Within rigid-ion Morse (force field), CoNiTiSnO₆ in R3 is found to have a volume of the conventional unit cell (hexagonal axes) of 327.6 Å³, a number of atoms in the cell of 30 and a volume per atom of 10.92 Å³.
Within r²SCAN, AlBN₂ in P2₁ is found to have a cell volume (Z = 12) of 446.4 Å³.
LiNO₃ in R-3c was studied in BEEF-vdW, where its volume of the unit cell (hexagonal axes, Z = 6) equals 309.9 Å³ and its volume per atom equals 10.33 Å³.
beta-PbO₂ in P4₂/mnm was studied in PW91, where its unit cell volume (6 atoms) equals 91.97 Å³.